First-principles data

| formula | symmetry | case | theory | result |
|---|---|---|---|---|
| tetragonal barium molybdate(VI) | - | interstitial H atom (H_i) | HSE06 hybrid DFT | E(+/0) - E_VBM 4.32 eV; E_CBM - E(+/0) 1.26 eV; E(0/-) - E_VBM 4.69 eV; E_CBM - E(0/-) 0.90 eV |
| HgMgGe2As4 | I-4, #82 | - | BEEF-vdW | lowest zone-center optical phonon frequency (negative if imaginary) 35.89 cm⁻¹ |